{"compound": "Rb2NiBr2Cl2", "space_group": "Cmmm", "method": "r2SCAN+U+rVV10", "size of the Ni NMR quadrupolar coupling C_Q [MHz]": 63.8, "highest nuclear quadrupole resonance frequency of nickel [MHz]": 32.0, "V_zz(Br) [×10²¹ V/m²]": 19.8, "asymmetry parameter of the electric field gradient at Br": 0.68, "size of the Br NMR quadrupolar coupling C_Q [MHz]": 148, "highest nuclear quadrupole resonance frequency of bromine [MHz]": 79.5}
{"compound": "GeSi7C2", "space_group": "Imm2, no. 44", "system": "+2.25% shear deformation between [010] and [001]", "method": "PBEsol", "computed band gap [eV]": 0.00}
{"compound": "ZrP2S6", "space_group": "Fdd2, no. 43", "method": "r2SCAN+rVV10 and r2SCAN", "band center of the strongest IR absorption [cm⁻¹]": 580, "intensity of the strongest IR band [km/mol]": 638, "total integrated IR intensity [km/mol]": 3909, "max. polar LO freq. [cm⁻¹]": 618}
{"compound": "RbPu2F7", "space_group": "Cmmm, no. 65", "method": "r2SCAN", "hole effective mass along a [mₑ]": 20, "hole effective mass along the b axis [mₑ]": 46}
{"compound": "BaAs2", "space_group": "Pc, no. 7", "system": "Se_As, Wyckoff 2a (0.72, 0.15, 0.25), at the chemical potential limit that most favors the defect", "method": "r2SCAN+rVV10 with HSE06 band edges", "remark": "further charges may be stable", "defect formation energy at mid-gap [eV]": 1.80}
{"compound": "weberite-type La3TaO7", "system": "V_La^{0}, 8g (0.23, 0.3, 0.25), lanthanum-rich growth", "method": "r2SCAN", "unrelaxed formation energy E_f [eV]": 15.45, "Δμ_tot [μ_B]": 1}
{"compound": "VP4", "space_group": "C2/c, no. 15", "method": "r2SCAN", "computed band gap [eV]": 0.29}
{"compound": "MnPdZn2", "space_group": "I4/mmm, no. 139", "method": "r2SCAN", "number of electrons in occupied 3d states per Mn atom": 5.6, "band center ε_3d − E_F of occupied Mn states [eV]": -3.30, "number of electrons in occupied 4d states per Pd atom": 9.5, "band center ε_4d − E_F of occupied Pd states [eV]": -3.58, "number of electrons in occupied 3d states per Zn atom": 10, "band center ε_3d − E_F of occupied Zn states [eV]": -7.64}
{"compound": "MgLaZn", "space_group": "P-62m, no. 189", "method": "PBEsol", "E_f [eV/atom]": -0.24}
{"compound": "BaN", "space_group": "C2/m, no. 12", "system": "temp. 300 K", "method": "r2SCAN+rVV10", "lattice heat conductivity [W/mK]": 2.4, "isotopically pure κ_ph [W/mK]": 2.4, "lattice thermal conductivity κ_L for 100 nm grains [W/mK]": 1.8, "lattice heat diffusivity [mm²/s]": 1.5, "volumetric specific heat at constant volume [MJ/(m³ K)]": 1.55}
{"compound": "AgBi2S3Cl", "space_group": "P21/m, no. 11", "method": "r2SCAN + SOC", "remark": "The undoped crystal's own electrons and holes change the coefficient by 10 μV/K or more up to 10¹⁸ per cm³ at 600 K and up to 10¹⁹ at 900 K, and the second set's often at heavier doping and lower temperature too. Those values hang on the gap, and on giving electrons and holes the same relaxation time. r2SCAN usually makes a gap too narrow. HSE06 gives these bands a gap of 1.16 eV", "undoped electrical conductivity over relaxation time along the best-conducting direction at 600 K [×10¹⁸ per Ω m s]": 0.0087, "undoped electrical conductivity over relaxation time along the best-conducting direction at 900 K [×10¹⁸ per Ω m s]": 0.19, "second-highest principal conductivity over scattering time at 600 K without doping [×10¹⁸ per Ω m s]": 0.0056, "second-highest principal conductivity over scattering time at 900 K without doping [×10¹⁸ per Ω m s]": 0.12, "undoped conductivity-to-relaxation-time ratio in the third most conductive principal direction at 600 K [×10¹⁸ per Ω m s]": 0.0040, "undoped conductivity-to-relaxation-time ratio in the third most conductive principal direction at 900 K [×10¹⁸ per Ω m s]": 0.079}
{"compound": "SrO", "space_group": "P63/mmc", "experiment": "SrO (rocksalt, Fm-3m): bulk modulus = 86.7 GPa", "method": "r2SCAN", "remark": "doubtful", "compression modulus [GPa]": 75}
{"compound": "Hf4PdZn", "space_group": "Cmmm, no. 65", "method": "r2SCAN", "real part of the relative permittivity at 633 nm": 3.6, "imaginary relative permittivity (2nk) at 633 nm": 22}
{"compound": "Cs3Cd2InBr8", "space_group": "P-3m1, no. 164", "method": "r2SCAN+rVV10", "energy spacing of the two uppermost valence bands [eV]": 1.53}
{"compound": "C7H9N3O", "space_group": "P21/c", "method": "r2SCAN+rVV10", "number of electrons in occupied 2p states per C atom": 2.7, "mean energy of the filled carbon 2p states measured from the valence band edge [eV]": -4.84, "number of electrons in occupied 1s states per H atom": 0.6, "mean energy of the filled hydrogen 1s states measured from the valence band edge [eV]": -6.64, "number of electrons in occupied 2p states per O atom": 4.7, "mean energy of the filled oxygen 2p states measured from the valence band edge [eV]": -3.60}
{"compound": "AgInW2O8", "space_group": "P2/c", "system": "Ag vacancy", "method": "r2SCAN with HSE06 band edges", "remark": "further charges may be stable", "zero-phonon transition energy for electron capture by the q = 0 defect [eV]": 2.78, "Franck–Condon relaxation energy on electron trapping by the 0 charge state [eV]": 0.54, "mean phonon energy ħω for electron capture at q = 0 [meV]": 65, "lower limit of the Huang-Rhys parameter for electron capture at q = 0": 8.2, "classical electron capture barrier ΔE_b (initial charge 0) [eV]": 2.34, "emission maximum assuming radiative electron capture by a center of charge 0 [eV]": 2.24}
{"compound": "TiAuAl", "space_group": "P63/mmc, no. 194", "method": "r2SCAN", "one-dimensional rms displacement of Ti atoms at 298 K [angstrom]": 0.077, "one-dimensional rms displacement of Au atoms at 298 K [angstrom]": 0.083, "one-dimensional rms displacement of Al atoms at 298 K [angstrom]": 0.095}
{"compound": "Sr2AgSi2", "space_group": "C2/m", "method": "r2SCAN", "ρλ along the worst axis [×10⁻¹⁶ Ω m²]": 58.7}
{"compound": "Hf3GeO8", "space_group": "P-43m, no. 215", "system": "Cr_Hf", "method": "r2SCAN with HSE06 band edges", "zero-phonon transition energy for electron capture by the q = 0 defect [eV]": 3.86, "Franck–Condon relaxation energy on electron trapping by the 0 charge state [eV]": 1.28, "mean phonon energy ħω for electron capture at q = 0 [meV]": 59, "lower limit of the Huang-Rhys parameter for electron capture at q = 0": 21.7, "classical electron capture barrier ΔE_b (initial charge 0) [eV]": 1.29, "emission maximum assuming radiative electron capture by a center of charge 0 [eV]": 2.57}
{"compound": "TaPd2Au6", "space_group": "C2/m, no. 12", "method": "r2SCAN", "shear modulus [GPa]": 36.2, "E [GPa]": 101, "Poisson's ratio ν": 0.40, "density ρ [g/cm^3]": 17.2, "hydrostatic bulk modulus [GPa]": 166, "Ranganathan–Ostoja-Starzewski anisotropy index": 0.93}
{"compound": "La4Ni3Sn", "space_group": "Pmm2, no. 25", "method": "r2SCAN", "real part of the relative permittivity at 633 nm": 0.93, "imaginary relative permittivity (2nk) at 633 nm": 21}
{"compound": "Nb12WO33", "space_group": "C2, no. 5", "method": "HSE06", "optical dielectric constant": 4.65, "index of refraction": 2.16, "Δn": 0.031, "reflectance in the transparent region below the gap": 0.134, "electronic part of the polarisability (α_el) [Å³ per formula unit]": 83.6}
{"compound": "amorphous Y2O3–HfO2–SiO2 (20.5 mol% Y2O3, 39.8 mol% HfO2, 39.8 mol% SiO2)", "method": "r2SCAN+rVV10", "remark": "a learned potential made the glass", "density ρ [g/cm^3]": 5.624, "E [GPa]": 104.224, "⟨CN_cation⟩": 5.557, "mean bond length ⟨d⟩ [angstrom]": 2.071, "formation energy per atom (E_form) [eV/atom]": -3.517}
{"compound": "Mn2Zn6Ga", "space_group": "Fmmm, no. 69", "method": "r2SCAN", "size of the Ga NMR quadrupolar coupling C_Q [MHz]": 22.9, "highest nuclear quadrupole resonance frequency of gallium [MHz]": 11.9}
{"compound": "ZrTi2GaC", "space_group": "P4/mmm, no. 123", "method": "r2SCAN", "density of states at the Fermi level [per eV per atom]": 0.44}
{"compound": "Pd3Cu2In", "space_group": "P-6m2", "method": "PET-OMat-S (machine-learned potential)", "elastic modulus C44 [GPa]": 44.92, "VRH Poisson's ratio": 0.362, "longitudinal sound velocity v_l (polycrystalline) [km s⁻¹]": 4.164, "transverse elastic wave velocity in the polycrystal [km s⁻¹]": 1.936, "θ_D^el [K]": 260.0}
{"compound": "CoPtPdNi5", "space_group": "P4/mmm, no. 123", "method": "r2SCAN", "density of states within about 0.4 eV of the Fermi energy [states/eV per atom]": 1.021, "spin polarization near E_F [%]": -65.54, "maximum spin magnetic moment on a single atom [μ_B]": 2.103}
{"compound": "MgPtO3", "space_group": "R3c, no. 161", "method": "r2SCAN", "remark": "signs depend on the cell's orientation", "Pockels coefficient r33 [pm/V]": -1.84, "Pockels coefficient r22 [pm/V]": 1.27, "Pockels coefficient r51 [pm/V]": 0.61, "Pockels coefficient r13 [pm/V]": -0.05}
{"compound": "TiTaMo2", "space_group": "Fm-3m, no. 225", "method": "r2SCAN", "plasma energy [eV]": 7.83, "root-mean-square Fermi velocity [×10⁵ m/s]": 5.63, "ρ_0 × λ [×10⁻¹⁶ Ω m²]": 4.99}
{"compound": "Sc2SnTe4", "space_group": "R-3m", "method": "vdW-DF3-opt2", "E_f [eV/atom]": -0.91}
{"compound": "Mg5RhCu", "space_group": "P4/mmm", "method": "PET-OMAD-S (machine-learned potential)", "lowest zone-center optical phonon frequency (negative if imaginary) [cm⁻¹]": 70.67}
{"compound": "Pd2S", "space_group": "Pn-3m, no. 224", "method": "r2SCAN", "density ρ [g/cm^3]": 6.20, "cohesive energy of the solid [eV/atom]": 3.59, "N(E_F) [per eV per atom]": 0.507}